{"compound": "a-Si0.58Mg0.42OxNy (N/(N+O) = 0.26)", "method": "r2SCAN+rVV10", "remark": "a learned potential made the glass", "high-frequency dielectric constant ε_∞": 2.89, "relative permittivity ε_r (static)": 7.98}
{"compound": "a-Si0.95Zr0.05O2", "method": "r2SCAN+rVV10", "remark": "a learned potential made the glass", "high-frequency dielectric constant ε_∞": 2.25, "relative permittivity ε_r (static)": 4.23}
{"compound": "a-Si0.63Al0.37OxNy (N/(N+O) = 0.37)", "method": "r2SCAN+rVV10", "remark": "a learned potential made the glass", "high-frequency dielectric constant ε_∞": 3.14, "relative permittivity ε_r (static)": 7.73}
{"compound": "a-Ta0.82Zr0.18O2.41", "method": "r2SCAN+rVV10", "remark": "a learned potential made the glass", "high-frequency dielectric constant ε_∞": 4.42, "relative permittivity ε_r (static)": 19.8}
{"compound": "a-Si0.56Mg0.44OxNy (N/(N+O) = 0.48)", "method": "r2SCAN+rVV10", "remark": "a learned potential made the glass", "high-frequency dielectric constant ε_∞": 3.24, "relative permittivity ε_r (static)": 9.13}
{"compound": "a-Ge28Se26Si17Te29", "method": "r2SCAN+rVV10", "remark": "a learned potential made the glass", "high-frequency dielectric constant ε_∞": 10.4, "relative permittivity ε_r (static)": 16.6}
{"compound": "a-Si0.67La0.19Al0.14OxNy (N/(N+O) = 0.6)", "method": "r2SCAN+rVV10", "remark": "a learned potential made the glass", "high-frequency dielectric constant ε_∞": 3.88, "relative permittivity ε_r (static)": 12.4}
{"compound": "amorphous As31Sb26S25Se18", "method": "r2SCAN+rVV10", "remark": "a learned potential made the glass", "high-frequency dielectric constant ε_∞": 10.5, "relative permittivity ε_r (static)": 23.6}
{"compound": "a-Sn0.61Ga0.18In0.12Zn0.09O1.76", "method": "r2SCAN+rVV10", "remark": "a learned potential made the glass", "high-frequency dielectric constant ε_∞": 4.26, "relative permittivity ε_r (static)": 14.9}
{"compound": "a-Ta0.59Y0.22Si0.19O2.185", "method": "r2SCAN+rVV10", "remark": "a learned potential made the glass", "high-frequency dielectric constant ε_∞": 3.60, "relative permittivity ε_r (static)": 13.3}
{"compound": "a-Si0.65B0.29Y0.06OxNy (N/(N+O) = 0.38)", "method": "r2SCAN+rVV10", "remark": "a learned potential made the glass", "high-frequency dielectric constant ε_∞": 2.92, "relative permittivity ε_r (static)": 6.12}
{"compound": "a-Hf0.68Ta0.32O2.16", "method": "r2SCAN+rVV10", "remark": "a learned potential made the glass", "high-frequency dielectric constant ε_∞": 4.47, "relative permittivity ε_r (static)": 20.4}